Formula	Symmetry	Functional	Net magnetic moment [μB per formula unit]
Mg2HgSb2	P3m1	r²SCAN+rVV10	0.00